First-principles data

SrGeNb2O8 (space group C2/m), -3% biaxial strain in (001), no Poisson relaxation
functional: PET-OMAD-S (machine-learned potential)
lowest ω_opt(Γ) (< 0 if imaginary): 28.72 cm^-1

Zn3Ag6F14 (space group P3)
functional: HSE06
theoretical energy band gap: 0.79 eV

C8H6CdClN3O3S (space group P2_1)
functional: r2SCAN and r2SCAN+rVV10
remark: signs depend on the cell's orientation
ionic contribution to the electro-optic coefficient r41: -0.50 pm/V
ionic contribution to the electro-optic coefficient r61: 0.59 pm/V
ionic contribution to the electro-optic coefficient r12: -0.41 pm/V
ionic contribution to the electro-optic coefficient r43: -0.14 pm/V
ionic contribution to the electro-optic coefficient r52: 0.25 pm/V
ionic contribution to the electro-optic coefficient r63: -0.01 pm/V

Ca6SeS5 (space group C2/m)
functional: r²SCAN
rms vibrational amplitude of calcium along a single axis at T = 298 K: 0.090 Å
rms vibrational amplitude of selenium along a single axis at T = 298 K: 0.085 Å
rms vibrational amplitude of sulfur along a single axis at T = 298 K: 0.087 Å

Ta4NbSn2 (space group R-3m)
functional: r²SCAN
450 nm reflectance: 50 %
550 nm reflectance: 49 %
633 nm reflectance: 53 %
650 nm reflectance: 54 %

Sc4Ca5Li2O10 (space group R-3m)
functional: r²SCAN
ρ: 3.36 g/cm3
decomposition energy ΔEd (compound minus competing phases): 120 meV atom⁻¹
cohesion energy: 5.73 eV/atom
density of states at the Fermi level: 0.28 per eV per atom

NiCl2·2H2O (space group C2/m)
functional: r2SCAN+U+rVV10 shifted to the HSE06 gap
refractive index along the b axis at 589 nm: 1.68
RI at 589 nm (vibration direction 37° from a): 1.73
refractive index (589 nm, 44° from c): 1.79
lab value: refractive index = 1.723 (single crystal, at 589 nm, middle principal value, 293 K, immersion)

AsOF (space group Cc), substitutional Si impurity at the As site, on 1 of 12 sublattice sites
functional: HSE06
theoretical widest gap in the density of states around EF: 3.244 eV
theoretical E_gap (HOMO-LUMO): 3.244 eV
total magnetic moment per cell: 1 Bohr magnetons

In2ZnMg6 (space group P-62m)
functional: r²SCAN
K0: 47 GPa

Fe5O3F7 (space group C2)
functional: r2SCAN+U
number of 3d electrons per iron atom in filled states: 5.8
occupied Fe 3d band center relative to the valence band maximum: -5.62 eV
number of 2p electrons per oxygen atom in filled states: 5.2
occupied O 2p band center relative to the valence band maximum: -3.67 eV
number of 2p electrons per fluorine atom in filled states: 5.7
occupied F 2p band center relative to the valence band maximum: -5.86 eV

Pd9Sr2Ba (space group R-3m)
functional: r²SCAN
electronic density of states at the Fermi level N(EF): 0.84 per eV per atom

BC8 silicon, external pressure of 4 GPa
functional: SG4
lowest ω_opt(Γ) (< 0 if imaginary): 117.7 cm^-1

ZnPd3La4 (space group Pmm2)
functional: r²SCAN
mean atoms-in-molecules (AIM) charge on La: 1.32 e
mean atoms-in-molecules (AIM) charge on Pd: -1.44 e
mean atoms-in-molecules (AIM) charge on Zn: -0.97 e

ThNI (thorium nitride iodide) (space group P4/nmm), 300 K
functional: r2SCAN+rVV10
phonon frequency below which 50% of the heat is carried: 62 cm^-1
phonon frequency below which 90% of the heat is carried: 402 cm^-1

Ag2HgSnTe3S (space group Cm), Te vacancy, site 2a at 0.64 0 0.19, in the growth that favours it most
functional: r2SCAN+rVV10 with HSE06 band edges
remark: further charges may be stable
defect formation energy of the 0 charge state for EF at the valence band edge: 1.32 eV

PbCuSc (space group F-43m)
functional: r²SCAN
ΔHf: -0.43 eV/atom

InSn2Au (space group I-4m2)
functional: PBEsol
average volume per atom: 23.3 A^3/atom

InPd2Y2 (space group Immm)
functional: r²SCAN
ρλ along the worst axis: 31.7 ×10⁻¹⁶ Ω m²

Al12Y17 (space group I-43m)
functional: r²SCAN
average volume of yttrium atoms by Bader partitioning: 20.4 Å^3
average volume of aluminum atoms by Bader partitioning: 29.8 Å^3

Nd4Si3S12 (space group R3c), 300 K
functional: r²SCAN
median group velocity of heat-carrying phonons along the direction of lowest thermal conductivity: 0.70 km/s
median τph (heat carriers, lowest-κ direction): 2.3 ps

Li3BP2O8 (space group P-1)
functional: HSE06
theoretical energy band gap: 8.28 eV

MnHfGe (space group Pnma)
functional: r²SCAN
rigidity modulus: 88 GPa
Young's modulus E: 216 GPa

Ir4LaBaGe4 (space group P4/mmm)
functional: r²SCAN
principal component of the electric field gradient at the barium site: -10.5 ×10²¹ V/m²
EFG asymmetry (Ba): 0.00
magnitude of the Ba quadrupole coupling constant: 60.2 MHz
highest Ba NQR frequency: 30.1 MHz
principal component of the electric field gradient at the lanthanum site: -10.3 ×10²¹ V/m²
EFG asymmetry (La): 0.00

HgCd4Se5 (space group R3m), electrons
functional: r2SCAN + SOC
remark: The undoped crystal's own electrons and holes change the coefficient by 10 μV/K or more up to 10¹⁸ per cm³ at 900 K, and the second set's often at heavier doping and lower temperature too. Those values hang on the gap, and on giving electrons and holes the same relaxation time. r2SCAN usually makes a gap too narrow. HSE06 gives these bands a gap of 0.86 eV
(PF/τ)_max (300 K): 0.92 ×10¹⁰ W/(m K² s)
(PF/τ)_max (600 K): 2.6 ×10¹⁰ W/(m K² s)
(PF/τ)_max (900 K): 4.7 ×10¹⁰ W/(m K² s)

ZnPt4Sc5 (space group P4/mmm)
functional: r²SCAN
remark: metallic, and in good metals electrons carry most of the heat
bulk/shear modulus ratio: 2.68
speed of sound (longitudinal): 4.45 km/s
transverse sound velocity: 2.22 km/s
Debye velocity: 2.49 km/s
Debye temperature θD: 284 K
minimum lattice thermal conductivity: 0.73 W/m·K

Ga3Sr2Si4 (space group C2/m)
functional: r²SCAN
ρ: 4.05 g/cm3
decomposition energy ΔEd (compound minus competing phases): 72 meV atom⁻¹
cohesion energy: 3.75 eV/atom
density of states at the Fermi level: 0.16 per eV per atom

C11H19N3O6 (space group P-1)
functional: r2SCAN+rVV10
VB1–VB2 splitting: 0.02 eV

ZrScY (space group P3m1)
functional: r²SCAN
D(E) averaged from about 0.2 eV below to about 0.2 eV above EF: 1.426 states/eV per atom
avg. Fermi velocity vF: 2.171 10⁵ m/s
orientationally averaged unscreened plasma frequency: 3.004 eV
intraband plasma frequency ωp (E ∥ ab): 3.351 eV
intraband plasma frequency ωp (E ∥ c): 2.149 eV
orientationally averaged ρλ figure of merit: 15.27 10⁻¹⁶ Ω m²

Al4Se3Po2 (space group C2/m)
functional: r²SCAN
lowest ω_opt(Γ) (< 0 if imaginary): 29.37 cm^-1

Ba2SrAl2SnS9 (space group P-3m1)
functional: HSE06
remark: doubtful: it includes the strain energy of another functional's geometry
ΔHf: -1.13 eV/atom

K5PoO6 (space group C2/m)
functional: r²SCAN
net magnetic moment μ: 0.08 Bohr magnetons per atom

Ag2ZnF8 (space group P4/mcc)
functional: r²SCAN
average volume of zinc atoms by Bader partitioning: 8.4 Å^3
average volume of silver atoms by Bader partitioning: 14.0 Å^3
average volume of fluorine atoms by Bader partitioning: 13.2 Å^3